Computed values

| compound | symmetry | method | result |
|---|---|---|---|
| Cd2SeTe | P3m1 | Stillinger-Weber (force field) | unit cell volume 122.9 Å³; number of formula units Z 1 |
| MgCd2HgTe4 | P3m1 | HSE06 hybrid DFT | unit cell volume 279.8 Å³; number of formula units Z 1 |
| AgCuZnSiTe2Se2 | P1 | HISS | unit cell volume (8 atoms) 202.9 Å³; volume per atom 25.36 Å³ |
| AgNiAl3 | P3m1 | SevenNet-0 (machine-learned potential) | unit cell volume 79.02 Å³; number of formula units Z 1 |